cubic antiperovskite Ca3PN was studied in r²SCAN, where its average QTAIM charge of Ca equals 1.40 e, its average QTAIM charge of P equals -2.15 e and its average QTAIM charge of N equals -2.05 e.